Computed values

Q: What does r2SCAN+rVV10 give for C36H26N8 in P-1?
A: The enthalpy of formation is 0.02 eV per atom.

Q: What does r²SCAN give for Hf2VAl in P4/mmm?
A: The g(EF) is 0.46 per eV per atom.

Q: What does r²SCAN give for trigonal LiCeZnAs2 (lithium cerium zinc arsenide) in P3m1, #156?
A: The net magnetic moment μ is 0.00 μB/atom.

Task: estimate the GGA-PBEsol result for monoclinic Cu2HgSiSTe2Se in Cm, #8 ([001]–[010] shear strain: +1.2%).
Answer: theoretical band gap Eg 0.00 eV

Task: estimate the r2SCAN+rVV10 with HSE06 band edges result for antisite Mg on the Hg sublattice in cubic Mg3HgSe4 (magnesium mercury selenide) in P-43m, #215 (at the chemical potential limit most favorable to the defect).
Answer: defect formation energy ΔHD,q (q = +2, EF = EV) 0.86 eV and defect formation energy ΔHD,q (q = 0, EF = EV) -0.06 eV

Q: What does r2SCAN+rVV10, with HSE06's ε∞ give for Cr2O3 in R-3c?
A: The static k value is 10.1.
Experimentally, it has a static permittivity of 12.

Task: estimate the r2SCAN+rVV10 result for tetragonal La5ZnSe4 (lanthanum zinc selenide) in I4/mmm, #139.
Answer: real part of the dielectric function at 633 nm -2.4 and absorptive part ε2 of the complex permittivity for 633 nm light 5.8

Task: estimate the r²SCAN result for rhombohedral Pd2PtAg2 intermetallic in R-3m, #166.
Answer: g(EF) 0.74 per eV per atom

Task: estimate the r²SCAN result for orthorhombic BaTa2O6 (barium tantalum oxide) in Cmcm, #63.
Answer: average volume per atom 13.7 Å3/atom

Q: What does r2SCAN+rVV10 give for triclinic BaAu2F12 (barium gold fluoride) in P1, #1?
A: The electron effective mass is 4.50 m_e.

Q: What does r2SCAN+rVV10 give for ZrSeS in P21/m?
A: The vibrational free energy at 50 K is 34 meV/atom, the vibrational free energy at 100 K is 30 meV/atom, the vibrational free energy at 200 K is 12 meV/atom, the vibrational free energy at 298 K is -16 meV/atom, the vibrational free energy at 600 K is -145 meV/atom and the vibrational free energy at 1000 K is -375 meV/atom.

Task: estimate the r2SCAN+rVV10 result for trigonal Ru4S3OCl4 in P3m1, #156 (remark: doubtful).
Answer: bulk modulus B 45 GPa

Q: What does r²SCAN give for monoclinic Ag2Pd2RhO6 (silver palladium rhodium oxide) in C2/m, #12?
A: The plasma frequency ωp is 1.37 eV, the square root of the mean-square Fermi velocity is 1.40 ×10⁵ m/s, the product of electrical resistivity ρ and carrier mean free path λ is 43.9 ×10⁻¹⁶ Ω m², the plasma frequency along the direction where it is lowest is 0.93 eV, the maximum plasma frequency is 1.84 eV and the resistivity–mean free path product along the best axis is 26.8 ×10⁻¹⁶ Ω m².

Q: What does GGA-PBEsol give for BeHg3S4 in P-43m (+2.4% biaxial strain in the (001) plane, other dimensions held)?
A: The ΔE vs. the undeformed cell is 10.10 meV/atom and the mean in-plane normal stress in the tension-positive convention is 3.127 GPa.

Task: estimate the r2SCAN+D3(BJ) result for orthorhombic AgZnCl3 (silver zinc chloride) in Cmc21, #36.
Answer: average volume per atom 23.7 Å3/atom

Q: What does r2SCAN+rVV10 give for the (010) face of orthorhombic Ca5Sn2As6 (calcium tin arsenide) in Pbam, #55?
A: The surface energy γ is 0.80 J/m^2.